Calculated properties

compound; space group; theory; R(450 nm) [%]; R(550 nm) [%]; R(633 nm) [%]; R(650 nm) [%]
Mn₃Rh; Immm; r²SCAN; 53; 58; 58; 58